Simulation summary

| formula | symmetry | method | ρλ figure of merit along the worst transport axis [×10⁻¹⁶ Ω m²] |
|---|---|---|---|
| ZrNi6Zn6 | Immm | DFT-r2SCAN | 24.6 |
| Sr2Pd2In intermetallic | Fdd2, orthorhombic | DFT-r2SCAN | 47.0 |
| Ca2LaSn intermetallic | P4/mmm, tetragonal | DFT-r2SCAN | 39.3 |
| HfZrAs2Se2 | Imm2, orthorhombic | DFT-r2SCAN | 286 |
| MgPdAl3 intermetallic | Pnma, orthorhombic | DFT-r2SCAN | 25.7 |
| Ti2RhAu | P4/mmm | DFT-r2SCAN | 11.2 |
| Ti3CSbN | P-3m1, trigonal | DFT-r2SCAN | 19.7 |
| lanthanum manganese rhodium germanide La2MnRh4Ge3 | P-4m2, tetragonal | DFT-r2SCAN | 38.8 |
| bismuth antimonide Bi3Sb | R3m, rhombohedral | r²SCAN+rVV10 | 194 |
| titanium gallium carbide Ti2GaC | R-3m, rhombohedral | DFT-r2SCAN | 41.5 |
| rubidium ytterbium sulfide RbYbS2 | R-3m, rhombohedral | r²SCAN+rVV10 | 640 |
| MgTiIn intermetallic | Pmmn, orthorhombic | DFT-r2SCAN | 50.9 |